Simulation summary

* KAsTeO6 [P312]: r²SCANh magnetic moment per formula unit 0.00 μB
* Sr2MnS3 [Pnma]: r²SCAN+rVV10 magnetic moment per formula unit 0.00 μB
* TiFeCl6 [R3]: rVV10 (remark: another spin order may be lower) magnetic moment per formula unit 4.0 μB
* CuGaTeS [I212121]: HSEsol magnetic moment per formula unit 0.00 μB
* aragonite-type europium(II) carbonate: DFT-r2SCAN magnetic moment per formula unit 7.0 μB
* CsCuCl3 [C2/c]: r²SCAN+rVV10 magnetic moment per formula unit 0.00 μB
* CsTaSe3 [P63mc]: r²SCAN+rVV10 magnetic moment per formula unit 0.00 μB
* Zn2MoO5 [P21/m]: DFT-r2SCAN magnetic moment per formula unit 0.00 μB
* La3IrCl3 [I4132]: r²SCAN+rVV10 magnetic moment per formula unit 0.00 μB
* Ca5Tm10H4O10F16 [P-3m1]: DFT-PBEsol (remark: 4f moments left out) magnetic moment per formula unit 0.00 μB
* Co3Pd2Ga8 [Cmmm]: DFT-r2SCAN magnetic moment per formula unit 0.09 μB
* Nd5GeSe4 [I4/m]: DFT-r2SCAN (remark: 4f moments left out) magnetic moment per formula unit 0.00 μB